Simulation summary

With DFT (HSE06), we obtain for the magnesium tin vanadium oxide MgSn2VO6 (R3, no. 146) (start: HSE06) a HSE06 starting-point band gap for G0W0 of 0.99 eV.